linear response in r2SCAN predicts that MoN8Ti7 (R3m, #160) has an electron-phonon coupling λ of 0.89.
linear response in r2SCAN gives As3La4 (I4/mmm, #139) an electron-phonon coupling λ of 0.51.